Simulation summary

At the DFT-r2SCAN level, YAgOTe in P4/nmm (at 300 K) shows a lattice thermal conductivity (a) of 2.2 W/(m K), a lattice thermal conductivity (b) of 2.2 W/(m K) and a lattice thermal conductivity (c) of 0.63 W/(m K).
According to DFT-r2SCAN, hexagonal Ti6CuSb2 in P-62m has a quadrupole coupling size (Sb) of 83.0 MHz and a highest NQR line (Sb) of 24.9 MHz.
According to DFT-HSE06, trigonal BiCrTeO6 in P-31c has a calculated band gap of 3.67 eV.
At the DFT-r2SCAN level, orthorhombic LiTbO2 in Pnma shows a bulk over shear modulus of 2.03, a longitudinal sound speed of 5.67 km/s, a transverse sound speed of 3.09 km/s, a mean sound speed of 3.45 km/s, a Debye temperature of 442 K and a minimum lattice thermal conductivity of 1.2 W/(m K).